Tl3SbS3 (space group R3m) by r2SCAN+rVV10 -> shear modulus 11.0 GPa, Young's modulus 28.6 GPa, Poisson ratio 0.31, density 7.13 g/cm³, hydrostatic bulk modulus 24.6 GPa, universal anisotropy index 0.19
Zr6NiSe2 (space group P-62m) by r2SCAN -> shear modulus 67.9 GPa, Young's modulus 173 GPa, Poisson ratio 0.27, density 7.25 g/cm³, hydrostatic bulk modulus 128 GPa, universal anisotropy index 0.05
orthorhombic SrAu<sub>2</sub>SiSe<sub>4</sub> (space group No. 23) by r2SCAN+rVV10 -> shear modulus 10.6 GPa, Young's modulus 28.9 GPa, Poisson ratio 0.36, density 6.62 g/cm³, hydrostatic bulk modulus 31.4 GPa, universal anisotropy index 2.0
Al3RhS6 (space group R-3) by r2SCAN -> shear modulus 54.5 GPa, Young's modulus 135 GPa, Poisson ratio 0.24, density 3.57 g/cm³, hydrostatic bulk modulus 86.8 GPa, universal anisotropy index 0.29
tetragonal K<sub>4</sub>Al<sub>2</sub>Nb<sub>11</sub>O<sub>20</sub>F (space group No. 139) by r2SCAN -> shear modulus 88.0 GPa, Young's modulus 222 GPa, Poisson ratio 0.26, density 5.32 g/cm³, hydrostatic bulk modulus 154 GPa, universal anisotropy index 0.12
HfNbN2 (space group Fd-3m) by PBEsol -> shear modulus 165 GPa, Young's modulus 419 GPa
trigonal ordered Hf<sub>0.5</sub>Ti<sub>0.5</sub>Sb<sub>0.5</sub>As<sub>0.5</sub> (space group No. 164) by r2SCAN -> shear modulus 63.9 GPa, Young's modulus 162 GPa, Poisson ratio 0.27, density 8.60 g/cm³, hydrostatic bulk modulus 115 GPa, universal anisotropy index 1.1
rhombohedral In<sub>3</sub>Se (space group No. 166) by r2SCAN+rVV10 -> shear modulus 19.9 GPa, Young's modulus 51.7 GPa, Poisson ratio 0.30, density 6.73 g/cm³, hydrostatic bulk modulus 42.5 GPa, universal anisotropy index 2.4
hexagonal La<sub>6</sub>NiBi<sub>2</sub> (space group No. 189) by r2SCAN+rVV10 -> shear modulus 20.8 GPa, Young's modulus 54.1 GPa, Poisson ratio 0.30, density 7.61 g/cm³, hydrostatic bulk modulus 44.8 GPa, universal anisotropy index 0.16
rhombohedral Ti<sub>4</sub>Os<sub>3</sub> (space group No. 148) by r2SCAN -> shear modulus 119 GPa, Young's modulus 305 GPa
hexagonal Zr<sub>3</sub>NiPt<sub>2</sub>Zn<sub>3</sub> (space group No. 189) by r2SCAN -> shear modulus 45.2 GPa, Young's modulus 123 GPa, Poisson ratio 0.37, density 10.1 g/cm³, hydrostatic bulk modulus 154 GPa, universal anisotropy index 1.5
YNbRh2Bi2 (space group Pmn21) by r2SCAN -> shear modulus 51.0 GPa, Young's modulus 133 GPa, Poisson ratio 0.31, density 9.98 g/cm³, hydrostatic bulk modulus 117 GPa, universal anisotropy index 0.02
trigonal Nb<sub>6</sub>Mn<sub>6</sub>Ge<sub>3</sub>SiBAs (space group No. 143) by r2SCAN -> shear modulus 98 GPa, Young's modulus 245 GPa
Cs2B12H12 (space group Fm-3) by r2SCAN -> shear modulus 5.0 GPa, Young's modulus 13.0 GPa, Poisson ratio 0.30, density 1.89 g/cm³, hydrostatic bulk modulus 10.6 GPa, universal anisotropy index 0.18
CrSnS3 (space group P21/m) by r2SCAN+rVV10 -> shear modulus 25.5 GPa, Young's modulus 64.1 GPa, Poisson ratio 0.26, density 4.35 g/cm³, hydrostatic bulk modulus 35.9 GPa, universal anisotropy index 3.2
rhombohedral HfTaCN (space group No. 160) by r2SCAN -> shear modulus 186 GPa, Young's modulus 461 GPa, Poisson ratio 0.24, density 14 g/cm³, hydrostatic bulk modulus 298 GPa, universal anisotropy index 0.21
NbSnBi (space group Fddd) by r2SCAN -> shear modulus 64.6 GPa, Young's modulus 160 GPa, Poisson ratio 0.24, density 9.93 g/cm³, hydrostatic bulk modulus 101 GPa, universal anisotropy index 0.04
TiRhPt4 (space group C2/m) by r2SCAN -> shear modulus 103 GPa, Young's modulus 274 GPa, Poisson ratio 0.32, density 17.3 g/cm³, hydrostatic bulk modulus 260 GPa, universal anisotropy index 0.46
tetragonal Ca<sub>2</sub>NbPt<sub>3</sub>Si<sub>4</sub> (space group No. 115) by r2SCAN -> shear modulus 44.1 GPa, Young's modulus 119 GPa, Poisson ratio 0.35, density 8.05 g/cm³, hydrostatic bulk modulus 132 GPa, universal anisotropy index 0.12
rhombohedral NiGaF<sub>6</sub> (space group No. 148) by r2SCAN+U -> shear modulus 47.9 GPa, Young's modulus 107 GPa, Poisson ratio 0.11, density 4.42 g/cm³, hydrostatic bulk modulus 40.5 GPa, universal anisotropy index 2.5
trigonal CdTiSnS<sub>4</sub>Cl<sub>2</sub> (space group No. 156) by r2SCAN+rVV10 -> shear modulus 19 GPa, Young's modulus 48 GPa
Y3GaTe2 (space group Immm) by r2SCAN+rVV10 -> shear modulus 36.6 GPa, Young's modulus 91.9 GPa, Poisson ratio 0.26, density 5.84 g/cm³, hydrostatic bulk modulus 62.5 GPa, universal anisotropy index 1.6
orthorhombic MgSO<sub>4</sub> (space group No. 63) by r2SCAN+U+rVV10 -> shear modulus 58 GPa, Young's modulus 141 GPa
monoclinic InHf<sub>2</sub>Te<sub>4</sub> (space group No. 10) by r2SCAN+rVV10 -> shear modulus 22.1 GPa, Young's modulus 52.8 GPa, Poisson ratio 0.19, density 7.32 g/cm³, hydrostatic bulk modulus 26.4 GPa, universal anisotropy index 1.4
rhombohedral AgBiTe<sub>2</sub> (space group No. 166) by r2SCAN+rVV10 -> shear modulus 21.3 GPa, Young's modulus 56.7 GPa, Poisson ratio 0.33, density 8.18 g/cm³, hydrostatic bulk modulus 56.1 GPa, universal anisotropy index 0.55 [expt.: AgBiTe2 (phase not stated): density 8.14 g/cm³ (X-ray density)]
rhombohedral PrThCo<sub>4</sub> (space group No. 160) by r2SCAN -> shear modulus 27 GPa, Young's modulus 74 GPa
monoclinic ordered YSn<sub>0.5</sub>Ge<sub>0.5</sub> (space group No. 11) by r2SCAN -> shear modulus 47.8 GPa, Young's modulus 119 GPa, Poisson ratio 0.24, density 6.09 g/cm³, hydrostatic bulk modulus 75.8 GPa, universal anisotropy index 1.0
orthorhombic Cr<sub>2</sub>C (space group No. 58) by r2SCAN -> shear modulus 107 GPa, Young's modulus 251 GPa, Poisson ratio 0.18, density 6.06 g/cm³, hydrostatic bulk modulus 126 GPa, universal anisotropy index 0.23
rhombohedral SrS<sub>2</sub>O<sub>6</sub> (space group No. 148) by r2SCAN -> shear modulus 16 GPa, Young's modulus 44 GPa
monoclinic Cd<sub>3</sub>O<sub>2</sub>S (space group No. 9) by r2SCAN -> shear modulus 16.0 GPa, Young's modulus 45.2 GPa, Poisson ratio 0.41, density 5.91 g/cm³, hydrostatic bulk modulus 87.6 GPa, universal anisotropy index 2.6
AgCu2SiF8 (space group P-1) by r2SCAN -> shear modulus 17.6 GPa, Young's modulus 46.7 GPa, Poisson ratio 0.33, density 4.68 g/cm³, hydrostatic bulk modulus 43.7 GPa, universal anisotropy index 2.7
tetragonal C<sub>5</sub>H<sub>4</sub>CuO<sub>4</sub> (space group No. 92) by r2SCAN+rVV10 -> shear modulus 13.3 GPa, Young's modulus 32.4 GPa, Poisson ratio 0.22, density 2.46 g/cm³, hydrostatic bulk modulus 18.9 GPa, universal anisotropy index 1.3